Simulation summary

At the r2SCAN level, hexagonal CsRbLa2O4 (space group P-6m2) (+1.5% (0001) biaxial strain) shows a strain normal to the (0001) plane of -0.875 %.

According to r2SCAN, trigonal Ta2WN3 (space group P3) (-1.5% (0001) biaxial strain) has a strain normal to the (0001) plane of 0.984 %.